First-principles data

formula & symmetry & method & remark & result \\
\hline
In$_{3}$Bi$_{6}$SbAs$_{2}$ & C2/m & vdW-DF2 & - & conventional cell volume 832.7 Å³; number of atoms in the cell 24; volume per atom 34.69 Å³ \\
Y$_{3}$Sc$_{2}$In$_{3}$N$_{8}$ & Cm & DFT-r2SCAN & - & unit cell volume 420.2 Å³; number of atoms in the cell 32 \\
MnFe$_{5}$Al$_{6}$ & P4/mmm & PET-OMat-S (machine-learned potential) & - & cell volume 144.4 Å³; number of atoms in the cell 12; volume per atom 12.04 Å³ \\
UPt$_{2}$ & Cmcm & DFT-HSE06 & doubtful & unit cell volume (12 atoms) 236.2 Å³ \\
YSiO & R$\bar{3}$m & DFT-PBEsol & - & cell volume V (hexagonal axes) 302.7 Å³; number of formula units Z 6 \\
AlBN$_{2}$ & R3m & PET-OMAD-S (machine-learned potential) & - & conventional cell volume (hexagonal axes) 98.45 Å³; number of atoms in the cell 12 \\
MnCo$_{2}$Ni & P4/mmm & PET-OMat-S (machine-learned potential) & - & cell volume (4 atoms) 44.52 Å³ \\
AlGaNAs & P$\bar{6}$m2 & PBE+D3(BJ) & - & cell volume (4 atoms) 79.47 Å³ \\
half-Heusler LiCdP & F-43m & PET-OMat-S+D3(BJ) (machine-learned potential) & - & conventional cell volume 218.8 Å³; number of formula units Z 4 \\
AuIn$_{3}$Ga$_{3}$Ge$_{2}$ & P$\bar{6}$2m & DFT-r2SCAN & - & unit cell volume (9 atoms) 187.3 Å³ \\
HfZrSe4I4 & P1 & r²SCAN+D3(BJ) & - & volume of the conventional unit cell 322.2 Å³; number of atoms in the cell 10 \\
iridarsenite (IrAs$_{2}$) & - & DFT-PBE & - & volume of the conventional unit cell 218.0 Å³; number of atoms in the cell 12 \\